monoclinic SnGeSeTe (space group No. 11), +2% [010] uniaxial strain, lateral dimensions fixed by r²SCAN+rVV10 → mean nearest-neighbour distance 2.699 Å, smallest first-neighbour distance of tellurium 2.782 Å, d_max from Te to its first coordination shell 2.934 Å